Simulation summary

[PBEsol] rubidium gold hydride (Rb2AuH5) (I4mm, #107): conventional cell volume = 308.4 Å³, number of atoms in the cell = 16
[SevenNet-0 (machine-learned potential)] barium tantalum carbide (BaTa4C6) (P4/mmm, #123): conventional cell volume (Z = 1) = 163.5 Å³
[HSE06] hafnium palladium oxide (Hf3PdO) (Cmcm, #63): unit cell volume (Z = 4) = 329.6 Å³
[PBEsol] Ag4GeSiTe6 (Cm, #8): unit cell volume (24 atoms) = 717.8 Å³
[r²SCAN] ScInZn2Rh2O8 (C2/m): cell volume V = 323.9 Å³, number of formula units Z = 2
[BLYP] γ-As2Rh2Sr: cell volume = 218.9 Å³, number of atoms in the cell = 10
[optB88-vdW] B2 AgY: conventional cell volume = 47.91 Å³, number of atoms in the cell = 2, volume per atom = 23.96 Å³
[PBE] erbium cobalt boride (ErCo2B2) (I4/mmm, #139): cell volume V = 115.4 Å³, number of atoms in the cell = 10
[PBEsol] GeO4Zr (Cmmm, #65): unit-cell volume = 133.6 Å³, number of formula units Z = 2
[PET-OMAD-S (machine-learned potential)] strontium calcium zinc nitride (Sr3CaZn2N4) (Amm2, #38): volume of the conventional unit cell (20 atoms) = 357.3 Å³
[r2SCAN+U] nickel palladium chloride (NiPdCl4) (P2/m, #10): volume of the unit cell = 133.4 Å³, number of formula units Z = 1
[rVV10] gallium tin selenide (GaSnSe) (C2/m, #12): unit cell volume (Z = 4) = 356.8 Å³
[MACE-MPA-0 (machine-learned potential)] Hg2Mg3SSe2Te2 (Pm, #6): cell volume V (20 atoms) = 614.7 Å³
[PET-OMat-S (machine-learned potential)] Pb4S3Se2Zn (I4mm, #107): unit cell volume = 536.4 Å³, number of formula units Z = 2, volume per atom = 26.82 Å³
[MACE-MPA-0 (machine-learned potential)] intermetallic Ba2PtAl (R3m, #160): cell volume V (hexagonal axes, 12 atoms) = 481.7 Å³
[r2SCAN+rVV10] As3ScSe6 (R3, #146): cell volume (hexagonal axes, Z = 3) = 879.6 Å³
[HSE06] lanthanum magnesium tin oxide (La2MgSnO6) (R-3, #148): cell volume V (hexagonal axes, Z = 3) = 385.2 Å³
[SevenNet-0 (machine-learned potential)] AlBN2 (R3m, #160): conventional cell volume (hexagonal axes) = 98.62 Å³, number of formula units Z = 3
[PBE] R8 Sn: unit-cell volume (hexagonal axes) = 771.5 Å³, number of atoms in the cell = 24
[r²SCAN] alpha-quartz GeO2: volume of the conventional unit cell = 122.4 Å³, number of atoms in the cell = 9
[PET-OMat-S (machine-learned potential)] NbPtNi4 (F-43m): cell volume V (Z = 4) = 299.3 Å³
[r²SCAN] calcium silver silicide (Ca3Ag4Si3) (P21/c, #14): unit-cell volume (40 atoms) = 863.6 Å³
[PBE] Ge5Si3 (P3m1, #156): cell volume V = 180.1 Å³, number of formula units Z = 1, volume per atom = 22.52 Å³
[PET-OMat-S (machine-learned potential)] GeSi10Sn (Cm, #8): cell volume = 522.2 Å³, number of atoms in the cell = 24, volume per atom = 21.76 Å³